Computed values

SrSnVF6 (P-31c) | r2SCAN+U | me* in the ab plane: 1.5 m₀ | effective electron mass in the c direction: 0.63 m₀
Cu2ZnGeTe2Se2 (C2), (101) slab | HSE06, as a correction to r2SCAN+rVV10 | surface ionization energy I from DFT-HSE06: 5.43 eV | surface HSE06 electron affinity: 4.71 eV